r2SCAN gives tetragonal NiGdSb2 (P4/nmm) a total magnetic moment per formula unit of 0.00 μB.
r2SCAN+U predicts that orthorhombic Sc2Fe3CoO8 (Imm2) has a total magnetic moment per formula unit of 3.00 μB.
r2SCAN gives cubic Al2Ti6C (Fm-3m) a total magnetic moment per formula unit of 2.36 μB.
r2SCAN gives Dy2RhAg (Fm-3m) (remark: 4f moments left out) a total magnetic moment per formula unit of 0.00 μB.
r2SCAN gives triclinic ZrHf7O16 (P-1) a total magnetic moment per formula unit of 0.00 μB.
r2SCAN+D4 gives orthorhombic TaIBr3 (Immm) a total magnetic moment per formula unit of 0.00 μB.
optB86b-vdW predicts that SrIn2 (P63/mmc) has a total magnetic moment per formula unit of 0.00 μB.
r2SCAN gives monoclinic MoTa2O8 (Cm) a total magnetic moment per formula unit of 0.00 μB.
r2SCAN+U gives triclinic TiMn2LiO6 (P1) a total magnetic moment per formula unit of 7.0 μB.
r2SCAN predicts that monoclinic Zn2CdTe3 (Cc) has a total magnetic moment per formula unit of 0.00 μB.
r2SCAN gives trigonal HfTl2F6 (P-3m1) a total magnetic moment per formula unit of 0.00 μB.
PBE predicts that CH2O2 (Pna21) has a total magnetic moment per formula unit of 0.00 μB.
r2SCAN+rVV10 gives orthorhombic RuZnF7 (C2221) a total magnetic moment per formula unit of 0.00 μB.
PBEsol gives monoclinic NdO2 (C2/m) (remark: other calculations of this phase find no net moment) a total magnetic moment per formula unit of 3.0 μB.
r2SCAN predicts that Fe6AlSi (R-3m) (remark: another spin order may be lower) has a total magnetic moment per formula unit of 13.92 μB.
r2SCANh gives triclinic Be8OsMg7Si16P32 (P1) (remark: the magnetic order is undecided) a total magnetic moment per formula unit of 2.00 μB.
PBEsol predicts that orthorhombic NiPdPtFe (Cmmm) (remark: another spin order may be lower) has a total magnetic moment per formula unit of 4.29 μB.
r2SCAN gives tetragonal Ir6TaTiB (P4/nmm) a total magnetic moment per formula unit of 0.00 μB.
r2SCAN predicts that Sc2CrGa3 (P63/mmc) has a total magnetic moment per formula unit of 3.13 μB.
r2SCAN predicts that Sn12As2P7 (P-3m1) has a total magnetic moment per formula unit of 0.00 μB.
PBEsol gives tetragonal Co4RuIrSc2C2 (I4/mmm) (remark: another spin order may be lower) a total magnetic moment per formula unit of 0.92 μB.
PBEsol gives cubic HoN (Fm-3m) (remark: not the ground state) a total magnetic moment per formula unit of 4.01 μB.
rVV10 gives rutile OsO2 a total magnetic moment per formula unit of 0.00 μB.
r2SCAN gives tetragonal Pt3NbSi (P4/mmm) a total magnetic moment per formula unit of 0.00 μB.
r2SCAN+rVV10 predicts that rhombohedral Cr2Nb2C3 (R-3m) has a total magnetic moment per formula unit of 0.00 μB.
r2SCAN+rVV10 predicts that tetragonal NbSiTe (P4/nmm) has a total magnetic moment per formula unit of 0.00 μB.
r2SCAN gives Dy4Sb3Se (Cmmm) (remark: 4f moments left out) a total magnetic moment per formula unit of 0.00 μB.
r2SCAN predicts that hexagonal PtCo3 (P-6m2) has a total magnetic moment per formula unit of 5.84 μB.
r2SCAN+U gives CrRhO3 (R-3) a total magnetic moment per formula unit of 0.00 μB.
r2SCAN+rVV10 gives Mg(N3)2 (C2/m) a total magnetic moment per formula unit of 0.00 μB.
r2SCAN+rVV10 predicts that trigonal Al3GaP4 (P3m1) has a total magnetic moment per formula unit of 0.00 μB.
r2SCAN gives pyrochlore Ce2La2O7 a total magnetic moment per formula unit of 0.00 μB.